## GaAl5P4N2 (space group Cm, no. 8)
PET-OMAD-S+D3(BJ) (machine-learned potential) results
V/N: 16 A^3/atom

## intermetallic Zr2PdGa (space group P4/mmm, no. 123)
HSE results
D(E) averaged from about 0.2 eV below to about 0.2 eV above EF: 0.607 states/eV per atom

## barium magnesium bismuth fluoride (BaMgBiF) (space group P4/nmm, no. 129), point defect v_F, growth conditions most conducive to defect formation
r2SCAN+rVV10 with HSE06 band edges results
defect formation enthalpy with the Fermi energy at midgap: 0.34 eV

## La2Ga2O2Se3S (space group Pmc21)
GGA-PBEsol results
electron band mass: 0.67 m0